Calculated properties

crystal; symmetry; theory; remark; ΔE_mix vs. Im-3m W and Im-3m In [meV per atom]
InW; Pm-3m; rSCAN; doubtful: it includes the strain energy of another functional's geometry; 945.9